- SnS2 (space group Fd-3m): GGA-PBEsol polycrystalline Poisson's ratio ν (Hill average) 0.230, isotropic aggregate V$_{P}$ 4.206 km/s, S-wave velocity of the polycrystalline material 2.490 km/s, Debye temperature from elastic constants 288.2 K